DFT results

At the r²SCAN+rVV10 level, C4H5N3I2 (P-1) shows an average net Bader charge per C atom of 0.22 e, an average net Bader charge per H atom of 0.04 e, an average net Bader charge per N atom of -0.54 e and an average net Bader charge per I atom of 0.27 e.

At the r2SCAN level, SrCaPd2 (Fm-3m) shows an average net Bader charge per Sr atom of 1.29 e, an average net Bader charge per Ca atom of 1.35 e and an average net Bader charge per Pd atom of -1.32 e.

According to r2SCAN, Y2Zr2S7 (Imm2) has an average net Bader charge per Y atom of 2.02 e, an average net Bader charge per Zr atom of 2.17 e and an average net Bader charge per S atom of -1.20 e.

According to r2SCAN, HfTi5Fe6 (Cmmm) has an average net Bader charge per Hf atom of 1.28 e, an average net Bader charge per Ti atom of 1.31 e and an average net Bader charge per Fe atom of -1.31 e.